When MgGeAs2 (I-42d) is calculated with PET-MAD-S 1.6 (machine-learned potential), the cell volume V is 396.8 Å³, the number of atoms in the cell is 16 and the volume per atom is 24.80 Å³.
We ran DFT (r2SCAN) on Ra<sub>4</sub>BiS<sub>5</sub> (I4/m) and found that its unit cell volume is 680.2 Å³ and its number of atoms in the cell is 20.